Computed values

## La2Ni4AlSi (P-3m1)
r²SCAN results
density of electronic states at ε_F: 0.74 per eV per atom

## GeSiTe3 (R-3), temperature: 600, bands: hse06, carriers: electrons, doping: 19
perturbation theory (r2SCAN) results
high-frequency dielectric constant ε_∞ used in the AMSET calculation: 9.3

## Pnma dicalcium silicide (100) on top of C2/m CuNbO3(110)
r2SCAN+rVV10 results
ideal work of separation: 1.52 J/m^2
minimum interfacial distance: 2.22 Å
interface dipole (ID): -2.74 eV

## Zn5Ag (P4/mmm)
GGA-PBEsol results
lowest zone-centre optic mode frequency (negative when imaginary): 49.77 cm⁻¹

## AgPO3(10-1) (P21/c), outermost layer O, subsurface Ag, PO2, O and P
r²SCAN results
outward relaxation of surface O atoms relative to the slab center: 0.00 Å

## CdAlBiTe (Pca21)
r2SCAN+rVV10 results
modulus of elasticity in shear: 19 GPa
modulus of elasticity: 49 GPa

## CrBrF6 (P21)
r2SCAN+rVV10 results
E_above_hull: 20 meV per atom
cohesive energy per atom: 3.34 eV per atom
density: 3.55 g cm⁻³

## InGa2As2Sb (P1)
GGA-PBEsol results
remark: doubtful: it relaxed to a cell whose proportions differ from the given one's by over 8%
calculated bandgap energy: 0.0 eV

## MgV2O6 (C2/m), under biaxial strain of +0.8% in the (001) plane
PBEsol+U results
remark: doubtful: this method may have relaxed the cell to another structure than the given one
calculated E_g^dir: 2.986 eV

## ZrMn5Al7 (Cm)
r²SCAN results
bulk modulus B: 97 GPa

## Cs2BaPb2S4 (C2/m)
r2SCAN+rVV10 results
electron effective mass: 0.47 m0

## C14H18Br2N2Pd (P-1)
HSE results
calculated bandgap energy: 3.7 eV

## Mg2Cr5C3 (P21/m)
r²SCAN results
maximum magnetic moment on an individual atom: 2.16 μB
net magnetization: 0.00 T
magnitude of the spin polarisation of the Fermi-level density of states: 0.00 %

## antiperovskite Li3OBr
r²SCAN results
C11: 92.2 GPa
C12: 33.8 GPa
C44: 49.5 GPa

## LiPtBi2 (P-3m1)
r²SCAN results
imaginary dielectric function ε_2 (interband only) at 3 eV: 9.9
imaginary dielectric function ε_2 (interband only) at 5 eV: 6.3

## Pd6CuAg2 (C2/m)
r²SCAN results
zz component of the Cu electric-field-gradient tensor in its principal axis system: 0.64 ×10²¹ V/m²
(V_xx − V_yy)/V_zz at the Cu site: 0.96
Cu NQCC (absolute value): 3.39 MHz
frequency of the uppermost Cu NQR line: 1.94 MHz
zz component of the Ag electric-field-gradient tensor in its principal axis system: -0.85 ×10²¹ V/m²
(V_xx − V_yy)/V_zz at the Ag site: 0.49